Calculations on a film of AlSb (100) [F-43m] on LaSF (001) [P4/nmm] with r²SCAN+rVV10 with HSE06 band edges yield a valence offset (film less substrate) of 2.22 eV and a conduction offset (film less substrate) of 1.42 eV.